Simulation summary

the Cu-In compound Cu₁₇In₂ in R3̄m was studied in r2SCAN meta-GGA, where its calculated band gap equals 0.0 eV.

CaGa₂Se₄ (calcium selenogallate) in Cccm was studied in HSE06 hybrid DFT, where its ε∞ equals 6.16, its refr. index equals 2.48, its birefringence Δn equals 0.319, its below-bandgap Fresnel reflectance equals 0.181 and its electronic contribution to the polarizability equals 26.3 Å³ per formula unit.

Electrons in AgInTeS in Cc was studied in HSE06 with spin–orbit coupling, where its Seebeck coefficient S at T = 600 K and doping concentration 1e+18 cm⁻³ equals -322 μV K⁻¹, its Seebeck coefficient S at T = 600 K and doping concentration 1e+19 cm⁻³ equals -146 μV K⁻¹ and its Seebeck coefficient S at T = 600 K and doping concentration 1e+20 cm⁻³ equals -46 μV K⁻¹.

Within HSE06 hybrid DFT, the strontium gold germanide SrAu₁₀Ge₂ in Fmmm is found to have a calculated band gap of 0.0 eV.